Calculated properties

r2SCAN predicts that As2Ca2Mg2O in I4/mmm, no. 139 (at T = 300 K) has a lattice thermal conductivity within one 100 nm grain (a) of 6.9 W/(m K), a lattice thermal conductivity within one 100 nm grain (b) of 6.9 W/(m K) and a lattice thermal conductivity within one 100 nm grain (c) of 3.1 W/(m K).